formula, space group, functional, minimum optical phonon frequency ω_min at the Γ point (imaginary modes negative) [cm-1]
Ca2AlF8, C2/m, DFT-PBEsol, 99.87